Simulation summary

Calculations on AlTaW2O8 in P2/c with r2SCAN+U yield a mean Bader charge on aluminum atoms of 2.60 e, a mean Bader charge on tantalum atoms of 3.04 e, a mean Bader charge on tungsten atoms of 2.54 e and a mean Bader charge on oxygen atoms of -1.34 e.
With r²SCAN, we obtain for orthorhombic Hf₂NbVGe₂ in No. 71 a mean Bader charge on hafnium atoms of 1.36 e, a mean Bader charge on niobium atoms of 0.34 e, a mean Bader charge on vanadium atoms of 0.51 e and a mean Bader charge on germanium atoms of -1.78 e.
With r2SCAN+rVV10, we obtain for monoclinic Li₂CeYTe₄ in No. 10 a mean Bader charge on lithium atoms of 0.91 e, a mean Bader charge on cerium atoms of 1.68 e, a mean Bader charge on yttrium atoms of 1.87 e and a mean Bader charge on tellurium atoms of -1.34 e.
Calculations on Nd(ClO4)3 in P63/m with r²SCAN yield a mean Bader charge on neodymium atoms of 2.45 e, a mean Bader charge on chlorine atoms of 3.46 e and a mean Bader charge on oxygen atoms of -1.07 e.
With r²SCAN, we obtain for Na2Si3O7 in C2/c a mean Bader charge on sodium atoms of 0.89 e, a mean Bader charge on silicon atoms of 3.34 e and a mean Bader charge on oxygen atoms of -1.68 e.
With r²SCAN, we obtain for rhombohedral SrY₂Ni₉ in No. 166 a mean Bader charge on strontium atoms of 1.25 e, a mean Bader charge on yttrium atoms of 1.55 e and a mean Bader charge on nickel atoms of -0.48 e.
With r2SCAN+rVV10, we obtain for C13H11N3O in P-1 a mean Bader charge on carbon atoms of 0.31 e, a mean Bader charge on hydrogen atoms of 0.11 e, a mean Bader charge on oxygen atoms of -1.26 e and a mean Bader charge on nitrogen atoms of -1.31 e.
Calculations on C15H10F2O in P-1 with r2SCAN+rVV10 yield a mean Bader charge on carbon atoms of 0.12 e, a mean Bader charge on hydrogen atoms of 0.08 e, a mean Bader charge on oxygen atoms of -1.19 e and a mean Bader charge on fluorine atoms of -0.70 e.
With r²SCAN, we obtain for SiO2 in P212121 a mean Bader charge on silicon atoms of 3.37 e and a mean Bader charge on oxygen atoms of -1.69 e.
Calculations on orthorhombic Ba₂CeZnS₅ in No. 36 with r2SCAN+rVV10 yield a mean Bader charge on barium atoms of 1.49 e, a mean Bader charge on cerium atoms of 1.95 e, a mean Bader charge on zinc atoms of 0.90 e and a mean Bader charge on sulfur atoms of -1.16 e.
Calculations on massicot (PbO) with r2SCAN+rVV10 yield a mean Bader charge on lead atoms of 1.24 e and a mean Bader charge on oxygen atoms of -1.24 e.
Calculations on orthorhombic KP in No. 19 with r2SCAN+rVV10 yield a mean Bader charge on potassium atoms of 0.76 e and a mean Bader charge on phosphorus atoms of -0.76 e.
Calculations on rhombohedral La₆Ru₂IrAu in No. 146 with r²SCAN yield a mean Bader charge on lanthanum atoms of 1.17 e, a mean Bader charge on ruthenium atoms of -1.77 e, a mean Bader charge on iridium atoms of -1.98 e and a mean Bader charge on gold atoms of -1.52 e.
Calculations on triclinic Cr₁₂BP₃ in No. 1 with r²SCAN yield a mean Bader charge on chromium atoms of 0.50 e, a mean Bader charge on boron atoms of -1.37 e and a mean Bader charge on phosphorus atoms of -1.52 e.
With r²SCAN, we obtain for monoclinic La₃Rh₇As₄ in No. 12 a mean Bader charge on lanthanum atoms of 1.53 e, a mean Bader charge on rhodium atoms of -0.43 e and a mean Bader charge on arsenic atoms of -0.38 e.
With r²SCAN, we obtain for Y4InGa3 in Pmm2 a mean Bader charge on yttrium atoms of 1.57 e, a mean Bader charge on indium atoms of -1.55 e and a mean Bader charge on gallium atoms of -1.57 e.